{"formula": "layered perovskite Sr2RuO4", "sg": "I4/mmm", "xc": "PET-MAD-S 1.6 (machine-learned potential)", "unit cell volume (Z = 2) [Å³]": 189.9, "volume per atom [Å³]": 13.57}
{"formula": "Mg4Ti5OsO16", "sg": "P1", "xc": "r²SCAN", "unit cell volume [Å³]": 286.3, "number of formula units Z": 1}
{"formula": "In2AsP", "sg": "Imma", "xc": "GFN1-xTB (tight binding)", "cell volume [Å³]": 629.2, "number of atoms in the cell": 32, "volume per atom [Å³]": 19.66}
{"formula": "Ba2Zn2Se3S", "sg": "P1, triclinic", "xc": "r²SCAN", "unit cell volume [Å³]": 553.4, "number of formula units Z": 2}
{"formula": "diamond-cubic Ge", "sg": "Fd-3m", "xc": "WC", "volume of the unit cell [Å³]": 184.1, "number of atoms in the cell": 8}
{"formula": "TiTaB2", "sg": "Amm2, orthorhombic", "xc": "r²SCAN", "unit cell volume [Å³]": 86.96, "number of atoms in the cell": 8}
{"formula": "Mn6O11F", "sg": "Amm2, orthorhombic", "xc": "r2SCAN+U", "unit cell volume (36 atoms) [Å³]": 342.7, "volume per atom [Å³]": 9.520}
{"formula": "Hf3TiC4", "sg": "Pm-3m, cubic", "xc": "GGA-PBEsol", "volume of the unit cell [Å³]": 93.67, "number of formula units Z": 1}
{"formula": "C4O2S4", "sg": "P21/c, monoclinic", "xc": "HSE06+D3", "unit-cell volume [Å³]": 359.8, "number of formula units Z": 2}
{"formula": "LiBaSb", "sg": "P4/nmm", "xc": "HSEsol", "unit cell volume (Z = 2) [Å³]": 180.4}
{"formula": "In2Al3As4P", "sg": "Imm2, orthorhombic", "xc": "MACE-MPA-0 (machine-learned potential)", "volume of the unit cell [Å³]": 498.9, "number of formula units Z": 2}
{"formula": "Zr2Ag2GeSiAs2", "sg": "P-4m2, tetragonal", "xc": "r²SCAN", "cell volume [Å³]": 145.7, "number of atoms in the cell": 8}
{"formula": "Mg2ZrTi3O10", "sg": "Cm, monoclinic", "xc": "GGA-PBEsol", "volume of the conventional unit cell (32 atoms) [Å³]": 378.2}
{"formula": "sodium lutetium sulfide", "sg": "R-3m, rhombohedral", "xc": "HSE06+D3", "unit-cell volume (hexagonal axes) [Å³]": 246.7, "number of formula units Z": 3}
{"formula": "AgAuNiSn", "sg": "P3m1, trigonal", "xc": "HSE", "cell volume V [Å³]": 70.68, "number of formula units Z": 1}
{"formula": "Na4Br3Cl", "sg": "Pm-3m, cubic", "xc": "LDA", "conventional cell volume (8 atoms) [Å³]": 186.9, "volume per atom [Å³]": 23.36}